Calculations on Ca3Ga2N4 in C2/c with DFT-r2SCAN yield a rms displacement along one axis at 0 K (Ca) of 0.049 Å, a rms displacement along one axis at 0 K (Ga) of 0.036 Å and a rms displacement along one axis at 0 K (N) of 0.056 Å. Calculations on ScNi₃Zn₉ in C2/m with DFT-r2SCAN yield a plasma frequency of 4.09 eV, a rms Fermi velocity of 4.84 ×10⁵ m/s, a resistivity times mean free path of 15.1 ×10⁻¹⁶ Ω m², a lowest plasma frequency of 3.65 eV, a highest plasma frequency of 4.48 eV and a resistivity times mean free path along best axis of 13.1 ×10⁻¹⁶ Ω m².